Calculated properties

## TlWAsO6 (Ima2)
r2SCAN meta-GGA results
field gradient Vzz (Tl): -2.44 ×10²¹ V/m²
field gradient's asymmetry (Tl): 0.78
field gradient Vzz (W): 27.2 ×10²¹ V/m²
field gradient's asymmetry (W): 0.59
field gradient Vzz (As): -3.01 ×10²¹ V/m²
field gradient's asymmetry (As): 0.25

## lead sulfide (I4/mmm)
r2SCAN+rVV10 results
field gradient Vzz (Pb): -27.6 ×10²¹ V/m²
field gradient's asymmetry (Pb): 0.00
field gradient Vzz (S): 0.49 ×10²¹ V/m²
field gradient's asymmetry (S): 0.00
quadrupole coupling size (S): 0.830 MHz
highest NQR line (S): 0.415 MHz

## MgHfZrCu (P4mm)
r2SCAN meta-GGA results
field gradient Vzz (Cu): -1.23 ×10²¹ V/m²
field gradient's asymmetry (Cu): 0.00
quadrupole coupling size (Cu): 6.54 MHz
highest NQR line (Cu): 3.27 MHz

## Hf3Zn7Al2 (R-3m)
r2SCAN meta-GGA results
field gradient Vzz (Al): -0.35 ×10²¹ V/m²
field gradient's asymmetry (Al): 0.00
quadrupole coupling size (Al): 1.25 MHz
highest NQR line (Al): 0.376 MHz

## Ca2IrAl (R3m)
r2SCAN+rVV10 results
field gradient Vzz (Al): 4.17 ×10²¹ V/m²
field gradient's asymmetry (Al): 0.00
quadrupole coupling size (Al): 14.8 MHz
highest NQR line (Al): 4.43 MHz

## CrCu7 (Fm-3m)
r2SCAN meta-GGA results
field gradient Vzz (Cr): 0.00 ×10²¹ V/m²

## C10H8Cl4N2Zn (P-1)
r2SCAN+rVV10 results
field gradient Vzz (Zn): -2.17 ×10²¹ V/m²
field gradient's asymmetry (Zn): 0.73
quadrupole coupling size (Zn): 6.39 MHz
highest NQR line (Zn): 1.77 MHz

## C11H11CdNO5 (P-1)
r2SCAN+rVV10 results
field gradient Vzz (N): -7.09 ×10²¹ V/m²
field gradient's asymmetry (N): 0.11
quadrupole coupling size (N): 3.50 MHz
highest NQR line (N): 2.72 MHz
field gradient Vzz (Cd): -5.34 ×10²¹ V/m²
field gradient's asymmetry (Cd): 0.90

## MnPt5Ge (P4/mmm)
r2SCAN meta-GGA results
field gradient Vzz (Mn): -0.24 ×10²¹ V/m²
field gradient's asymmetry (Mn): 0.00
quadrupole coupling size (Mn): 1.95 MHz
highest NQR line (Mn): 0.584 MHz
field gradient's asymmetry (Ge): 0.00

## Sb3TeCl7 (Cm)
r2SCAN+rVV10 results
field gradient Vzz (Te): 14.7 ×10²¹ V/m²
field gradient's asymmetry (Te): 0.45

## TiCo3Ir2Al2 (P-4m2)
r2SCAN meta-GGA results
field gradient Vzz (Ti): -0.03 ×10²¹ V/m²

## Fe9ZnGe2 (I4/mmm)
r2SCAN meta-GGA results
field gradient Vzz (Zn): 0.55 ×10²¹ V/m²
field gradient's asymmetry (Zn): 0.00
quadrupole coupling size (Zn): 1.63 MHz
highest NQR line (Zn): 0.490 MHz
field gradient Vzz (Ge): 0.61 ×10²¹ V/m²
field gradient's asymmetry (Ge): 0.00

## La2Ni4SnGe3 (P-4m2)
r2SCAN meta-GGA results
field gradient Vzz (La): 5.19 ×10²¹ V/m²
field gradient's asymmetry (La): 0.32
quadrupole coupling size (La): 25.9 MHz
highest NQR line (La): 5.48 MHz
field gradient Vzz (Sn): -17.5 ×10²¹ V/m²
field gradient's asymmetry (Sn): 0.00

## YTiNbO6 (P21/c)
r2SCAN meta-GGA results
field gradient Vzz (Nb): 7.71 ×10²¹ V/m²
field gradient's asymmetry (Nb): 0.90
quadrupole coupling size (Nb): 59.7 MHz
highest NQR line (Nb): 9.26 MHz

## Ba2CaMg3 (P4/mmm)
r2SCAN meta-GGA results
field gradient Vzz (Ba): -3.63 ×10²¹ V/m²
field gradient's asymmetry (Ba): 0.00
quadrupole coupling size (Ba): 20.7 MHz
highest NQR line (Ba): 10.4 MHz
field gradient Vzz (Ca): 1.07 ×10²¹ V/m²
field gradient's asymmetry (Ca): 0.00

## FeV2S4 (C2/m)
r2SCAN meta-GGA results
field gradient Vzz (Fe): 6.17 ×10²¹ V/m²
field gradient's asymmetry (Fe): 0.94
field gradient Vzz (V): -2.11 ×10²¹ V/m²
field gradient's asymmetry (V): 0.53
quadrupole coupling size (V): 2.65 MHz
highest NQR line (V): 0.552 MHz

## CoRe2O8·4H2O (P-1)
r2SCAN+U+rVV10 results
field gradient Vzz (Co): -11.0 ×10²¹ V/m²
field gradient's asymmetry (Co): 0.35
quadrupole coupling size (Co): 112 MHz
highest NQR line (Co): 23.6 MHz
field gradient Vzz (Re): 4.12 ×10²¹ V/m²
field gradient's asymmetry (Re): 0.99

## KTlSeO4 (Cmcm)
r2SCAN meta-GGA results
field gradient Vzz (Se): 1.56 ×10²¹ V/m²
field gradient's asymmetry (Se): 0.28

## ScAsO4·H2O (P-1)
r2SCAN meta-GGA results
field gradient Vzz (Sc): 1.26 ×10²¹ V/m²
field gradient's asymmetry (Sc): 0.24
quadrupole coupling size (Sc): 6.70 MHz
highest NQR line (Sc): 1.43 MHz
field gradient Vzz (As): 2.92 ×10²¹ V/m²
field gradient's asymmetry (As): 0.62

## SrCu5P2 (Immm)
r2SCAN meta-GGA results
field gradient Vzz (Sr): 1.97 ×10²¹ V/m²
field gradient's asymmetry (Sr): 0.39
quadrupole coupling size (Sr): 14.5 MHz
highest NQR line (Sr): 2.39 MHz
field gradient Vzz (P): 0.65 ×10²¹ V/m²
field gradient's asymmetry (P): 0.32

## Y2PtSi3 (P6/mmm)
r2SCAN meta-GGA results
field gradient Vzz (Si): -1.41 ×10²¹ V/m²

## Al2SnO4F2 (Pnma)
r2SCAN meta-GGA results
field gradient Vzz (F): 10.9 ×10²¹ V/m²
field gradient's asymmetry (F): 0.11

## Na3ScF7 (Cm)
r2SCAN meta-GGA results
field gradient Vzz (Sc): -2.12 ×10²¹ V/m²
field gradient's asymmetry (Sc): 0.12
quadrupole coupling size (Sc): 11.3 MHz
highest NQR line (Sc): 2.41 MHz

## YScH2Br4 (P-6m2)
r2SCAN+rVV10 results
field gradient Vzz (Y): 4.55 ×10²¹ V/m²
field gradient's asymmetry (Y): 0.00
field gradient Vzz (Sc): 1.63 ×10²¹ V/m²
field gradient's asymmetry (Sc): 0.00
quadrupole coupling size (Sc): 8.65 MHz
highest NQR line (Sc): 1.85 MHz